Task: estimate the r2SCAN result for Nb$_5$Ta$_6$ (C2/m, no. 12).
Answer: electronic density of states at the Fermi level N(E$_F$) 1.27 per eV per atom

Task: estimate the r2SCAN-L result for the point defect $\mathrm{Vac_{Ge}}^{0}$ in CGe$_2$La$_2$Mn$_2$ (C2/m, no. 12) (28-site supercell).
Answer: DOS near E$_F$ (about ±0.4 eV) 0.811 states/eV per atom, spin polarization near the Fermi level -21.43 %, net spin magnetization integrated over the cell 19.12 μ_B and largest local spin magnetic moment μ$_{spin}$ 3.024 μ_B

Q: What does r2SCAN+rVV10 give for CsCl-type BiTh (remark: metallic, and in good metals electrons carry most of the heat)?
A: The ratio of bulk to shear moduli (K/G) is 2.02, the longitudinal wave speed c$_L$ is 3.25 km/s, the shear wave velocity is 1.77 km/s, the mean sound speed is 1.98 km/s, the Debye temperature is 189 K and the minimum lattice thermal conductivity κ$_{min}$ is 0.39 W/m-K.

Q: What does r2SCAN+rVV10 with HSE06 band edges give for the point defect $\mathrm{Se_{Al}}$ in AgAlSe$_4$Si (I$\bar{4}$, no. 82) (remark: further charges may be stable)?
A: The ZPL energy for electron capture by the 0 charge state is 1.67 eV, the reorganisation energy λ for electron capture by a centre of charge 0 is 0.37 eV, the mean phonon energy E$_{ph}$ for capture of an electron by the 0 charge state is 31 meV, the S (Huang–Rhys, lower bound) for e⁻ capture at q = 0 is 11.9, the classical ΔE$_b$ for nonradiative electron capture at charge 0 is 1.16 eV and the photoluminescence peak energy for radiative recombination of a conduction-band electron with the defect in charge state 0 is 1.30 eV.

Q: What does r2SCAN give for Ag$_2$I$_4$Te (I4/m, no. 87)?
A: The static dielectric constant ε$_0$ is 11.2.

Task: estimate the PBEsol result for Co$_4$Cu$_3$Ge$_2$ (P$\bar{3}$m1, no. 164).
Answer: magnetic moment per atom 0.20 μB per atom

Q: What does r2SCAN give for Au$_4$Ba$_2$SnZn$_3$ (P$\bar{4}$m2, no. 115)?
A: The free-carrier plasma frequency is 3.73 eV, the root mean square (RMS) electron velocity on the Fermi surface is 5.86 ×10⁵ m/s, the ρλ is 22.4 ×10⁻¹⁶ Ω m², the lowest free-carrier plasma energy is 2.57 eV, the plasma frequency along the direction where it is highest is 4.20 eV and the electrical resistivity times electron mean free path (ρ·λ) for transport along the best axis is 17.6 ×10⁻¹⁶ Ω m².

Task: estimate the r2SCAN result for B$_2$La$_3$N$_3$Ni$_2$ (I4/mmm, no. 139).
Answer: mean Bader charge on lanthanum atoms 1.71 e, mean Bader charge on nickel atoms -0.18 e, mean Bader charge on boron atoms 0.54 e and mean Bader charge on nitrogen atoms -1.95 e